Calculated properties

PBE run on cubic Laves phase NbCo2 finished: net spin moment = 0.00 μ_B/atom